First-principles data

| Compound | Space group | Functional | Result |
|---|---|---|---|
| Mg2MnO4 | P4122 | r2SCAN+U and HSE06 | maximum thickness-shear electromechanical coupling coefficient k² 0.0 %; max. e31,f (clamped film) 0.03 C/m²; maximum thin-film energy harvesting figure of merit 0.01 GPa |
| Au7 Ca1 Ga2 Sn2 | Cmmm, no. 65 | r²SCAN | V/N 20.1 Å³/atom |